Simulation summary

Cs2KRhCl6 (Fm-3m) was studied in PET-OMat-S (machine-learned potential), where its unit cell volume (Z = 4) equals 1260 Å³.

Within GGA-PBE, Cu2Ni (Fm-3m) is found to have a unit cell volume of 166.5 Å³ and a number of atoms in the cell of 12.

GaNBr (C2/m) was studied in r2SCAN+rVV10, where its cell volume (12 atoms) equals 349.0 Å³.

Within r²SCAN, CuCaSrP2 (Cmc21) is found to have a cell volume V of 452.8 Å³ and a number of atoms in the cell of 20.

Within GGA-PBEsol, Al2V3Ti3C4 (P-3m1) is found to have a unit cell volume (12 atoms) of 137.8 Å³.

TiPbK2O4 (I-4m2) was studied in MACE-MPA-0 (machine-learned potential), where its cell volume V equals 258.2 Å³ and its number of atoms in the cell equals 16.

Within DFT-LDA, Al7As6Sb (I-4m2) is found to have a unit cell volume of 647.7 Å³, a number of atoms in the cell of 28 and a volume per atom of 23.13 Å³.

ZrHfN2 (P4/mmm) was studied in r²SCAN, where its unit cell volume (4 atoms) equals 47.08 Å³.

ZnY2GeN4 (I-4) was studied in AM05, where its volume of the conventional unit cell (16 atoms) equals 230.8 Å³.

Within r2SCAN+rVV10+SOC, RbK3Zn2Se4 (Cm) is found to have a volume of the unit cell of 589.2 Å³, a number of formula units Z of 2 and a volume per atom of 29.46 Å³.

Co3VTi2BaSb4 (R3m) was studied in r²SCAN, where its unit cell volume (hexagonal axes, Z = 3) equals 670.9 Å³.

La2Au3InGe4 (P-4m2) was studied in r²SCAN, where its cell volume (Z = 1) equals 218.1 Å³.

Within r2SCAN+D3(BJ), HRhS2 (Pmn21) is found to have a volume of the conventional unit cell (8 atoms) of 125.0 Å³.

Ga2AsSb (P3m1) was studied in GGA-PBE, where its unit-cell volume equals 107.6 Å³ and its number of formula units Z equals 1.

phi-AgIn2 (I4/mcm) was studied in HISS+SOC, where its cell volume V equals 268.5 Å³ and its number of formula units Z equals 4.

Within r²SCAN, AlB2-type lutetium diboride is found to have a unit-cell volume of 33.34 Å³ and a number of atoms in the cell of 3.

Ti2ReRu (Fm-3m) was studied in GGA-PBE, where its unit-cell volume equals 238.2 Å³ and its number of atoms in the cell equals 16.

Within r2SCAN+rVV10, PdPtSe4 (P21/c) is found to have a cell volume (12 atoms) of 269.5 Å³.

Li2YBiTe4 (P2/m) was studied in HSE, where its cell volume (Z = 1) equals 232.2 Å³ and its volume per atom equals 29.03 Å³.

In2PdHf (P4/mmm) was studied in GGA-PBEsol, where its cell volume (4 atoms) equals 75.84 Å³ and its volume per atom equals 18.96 Å³.

ellisite (Tl3AsS3) was studied in MACE-MPA-0 (machine-learned potential), where its volume of the conventional unit cell (hexagonal axes, 21 atoms) equals 603.3 Å³.

Within GGA-PBEsol, Cd3ZnSe4 (P-43m) is found to have a cell volume V (8 atoms) of 213.3 Å³.

Within r²SCAN, Ga4PtCs6S10 (Immm) is found to have a unit-cell volume of 1372 Å³ and a number of atoms in the cell of 42.

CaSi2H4I2 (C2/m) was studied in rev-vdW-DF2, where its unit cell volume (Z = 2) equals 385.2 Å³.

Ag2CaSiS4 (I222) was studied in PET-OMAD-S (machine-learned potential), where its unit cell volume equals 325.8 Å³ and its number of atoms in the cell equals 16.

Within revPBE, GeSi3 (P3m1) is found to have a volume of the conventional unit cell (4 atoms) of 86.05 Å³ and a volume per atom of 21.51 Å³.

NaTl2InI4 (P2/m) was studied in r2SCAN+rVV10, where its unit-cell volume (Z = 1) equals 316.4 Å³ and its volume per atom equals 39.55 Å³.

In2Tl3Cl2Br3 (Cm) was studied in GGA-PBEsol, where its conventional cell volume equals 667.5 Å³ and its number of formula units Z equals 2.

Within PET-OMat-S (machine-learned potential), MoCrN3F3 (Cm) is found to have a cell volume of 243.8 Å³ and a number of formula units Z of 2.

HfCo2Si2 (I4/mmm) was studied in OFR2, where its cell volume V equals 129.4 Å³ and its number of atoms in the cell equals 10.

Cd5MgAs4 (P-42m) was studied in GGA-PBE, where its cell volume equals 264.9 Å³ and its number of atoms in the cell equals 10.

CuNi2Zr3 (Cmmm) was studied in GGA-PBEsol, where its cell volume V (Z = 2) equals 194.2 Å³.